DFT results

According to optB88-vdW, NiPtGe4 in P21212 has a unit cell volume of 209.7 Å³ and a number of formula units Z of 2.